First-principles data

HgZn4Te5 in I-4m2, at 8 GPa | WC | calculated Eg^dir 1.023 eV
Ta4Ir5P5 in I-4, at 6 GPa | HSE | calculated Eg^dir 1.838 eV
LuAgO2 in P63/mmc, +3.38% shear strain between [0001] and [1-100] | DD-RSH-CAM | calculated Eg^dir 4.953 eV
AlPbO3 in P-31m | GW (G₀W₀@HSE06) | calculated Eg^dir 1.658 eV
KNaBeGeCl6 in R3, +2% biaxial strain in the (0001) plane | r²SCAN | calculated Eg^dir 4.699 eV
Li3POSe3 in Cm | HSE | calculated Eg^dir 3.549 eV
Sr2AuP in R3m | r2SCANh | calculated Eg^dir 1.124 eV
YCd2SbO6 in R3, on the lattice of YCd2BiO6 | GW (G₀W₀@HSE06) | calculated Eg^dir 3.752 eV